First-principles data

r2SCAN+rVV10 with HSE06 band edges run on AlMgYSe4 (Imma), Sc-for-Mg substitution (Sc_Mg) (remark: Its formation energy is below zero at every Fermi level, so either the crystal takes up this defect in bulk, or a competing phase that would limit it isn't listed) finished: trap level Et − Ev (+1/0) = 1.37 eV, donor ionization energy (+1/0) = 0.02 eV
r2SCAN run on AuRuY4 (C2/c) finished: single-crystal elastic constant C44 = 24.4 GPa, single-crystal elastic constant C55 = 27.0 GPa, single-crystal elastic constant C66 = 21.6 GPa, single-crystal elastic constant C15 = 1.5 GPa, single-crystal elastic constant C25 = -2.0 GPa, single-crystal elastic constant C35 = -10.4 GPa
r2SCAN run on ZnHf2B2 (Cmmm) finished: size of the Zn NMR quadrupolar coupling CQ = 5.48 MHz, maximum zinc nuclear quadrupole resonance (NQR) frequency = 1.63 MHz, EFG Vzz (B) = 0.43 ×10²¹ V/m², asymmetry parameter of the electric field gradient at B = 0.04, size of the B NMR quadrupolar coupling CQ = 0.422 MHz, maximum boron nuclear quadrupole resonance (NQR) frequency = 0.211 MHz
HSE06 run on pyrochlore lanthanum dititanate (Fd-3m) (remark: without LO-TO splitting) finished: ω_max(Γ) = 733 cm^-1
r2SCAN+rVV10 run on tetragonal LaCuOS(001) covered by bcc Mo(110) (remark: this method failed a lab check: work of separation) finished: interface separation energy = 2.54 J/m2
r2SCAN+rVV10 run on LuNaTe2 (R-3m), constrained to the NaLaTe2 lattice finished: calculated lowest direct bandgap = 2.568 eV
r2SCAN run on SrBa3N2F2 (Cm) finished: barium phonon band centre = 93 cm^-1, strontium phonon band centre = 125 cm^-1, nitrogen phonon band centre = 276 cm^-1, fluorine phonon band centre = 154 cm^-1
HSE06 run on Cu2Mg2(PO4)2(OH)2·5H2O (C2/c) finished: calculated VBM–CBM gap = 4.36 eV